{"formula": "KPuSe4", "sg": "P4/nbm", "xc": "r2SCAN+rVV10", "mean Bader charge on potassium atoms [e]": 0.81, "mean Bader charge on plutonium atoms [e]": 1.71, "mean Bader charge on selenium atoms [e]": -0.63}
{"formula": "Ta2ZnAl", "sg": "Amm2", "xc": "r²SCAN", "resistivity–mean free path product along the worst axis [×10⁻¹⁶ Ω m²]": 42.3}
{"formula": "GdSbO4", "sg": "I41/a", "xc": "HSE06", "magnetization M [Bohr magnetons per atom]": 1.2}
{"formula": "NaDyS2", "sg": "R-3m", "xc": "r²SCAN", "electron effective mass in the ab plane [m₀]": 0.48, "me*[001] [m₀]": 0.72}
{"formula": "Al3BN4", "sg": "R3m", "xc": "r²SCAN", "V/N [Å3/atom]": 9}
{"formula": "cubic BaOsO3", "case": "neutral barium vacancy defect (Vac_Ba), periodic cell with 35 atoms", "xc": "LDA", "density of states within about 0.4 eV of the Fermi energy [states/eV per atom]": 0.662, "maximum atom-resolved spin moment [μB]": 0.000}
{"formula": "C18H20N2O6S2", "sg": "C2", "xc": "r2SCAN with spin–orbit coupling", "spin splitting of the valence band [meV]": 0.00, "conduction-electron spin splitting [meV]": 0.00}
{"formula": "Hf6NiRu5", "sg": "Immm", "xc": "r²SCAN", "DOS at the Fermi level [per eV per atom]": 0.23}
{"formula": "CdZn4O5", "sg": "I-4m2", "case": "lithium on the zinc site (Li_Zn), reduced coordinates (0, 0, 0.2), position 4e", "xc": "r2SCAN with HSE06 band edges", "remark": "further charges may be stable", "acceptor ionization energy (0/−1) [eV]": 0.33, "Ec − ε(0/−1) [eV]": 1.56}
{"formula": "AuAlS2", "sg": "Pccm", "xc": "LDA", "directionally averaged hole effective mass (harmonic mean) [m₀]": 0.285}
{"formula": "Sc3Ir7Si4", "sg": "C2/m", "xc": "r²SCAN", "C11 [GPa]": 367, "C12 [GPa]": 157, "C13 [GPa]": 173, "C22 [GPa]": 342, "C23 [GPa]": 173, "C33 [GPa]": 315}
{"formula": "AlSe (aluminium monoselenide)", "sg": "P63mc", "case": "T = 300 K", "xc": "r2SCAN+rVV10", "lattice thermal conductivity along the a axis [W m-1 K-1]": 35, "lattice thermal conductivity along the b axis [W m-1 K-1]": 35, "lattice thermal conductivity along the c axis [W m-1 K-1]": 1.5}